Computed values

## monolayer MoSi2N4 on Pt(111)
r2SCAN+rVV10 results
work of separation without relaxation: 0.552 J/m2
sheet-to-surface distance: 3.109 Å
WF of the contact: 5.819 eV
ΔE_vac on adding the sheet: -0.921 eV